{"formula": "Sr2FeIr", "sg": "No. 160", "xc": "r²SCAN+rVV10", "E_above_hull [meV per atom]": 67, "cohesive energy [eV/atom]": 4.21, "total density of states (TDOS) at EF [per eV per atom]": 0.56, "bare Sommerfeld coefficient [mJ/(mol K²)]": 5.32, "density [g cm⁻³]": 5.63, "formation energy with SOC [eV/atom]": -0.093}